Simulation summary

At the r²SCAN+rVV10 level, cubic Laves phase PrPt2(100) on a rhombohedral KPrS2(10-14) substrate shows a d_min (film–substrate) of 2.40 Å and an interface dipole (ID) of 1.33 eV. At the r²SCAN+rVV10 level, I4/mmm TiAl3(001) on P4mm BaTiO3(110) shows a d_min (film–substrate) of 1.83 Å and an interface dipole (ID) of 0.60 eV. According to r²SCAN+rVV10, cubic ZrN(100) on a rhombohedral B(01-12) substrate has a d_min (film–substrate) of 2.39 Å and an interface dipole (ID) of -3.17 eV. At the r²SCAN+rVV10 level, tetragonal Nb3Si2(100) on a defect chalcopyrite ZnAl2Se4(001) substrate shows a d_min (film–substrate) of 2.49 Å and an interface dipole (ID) of -1.43 eV.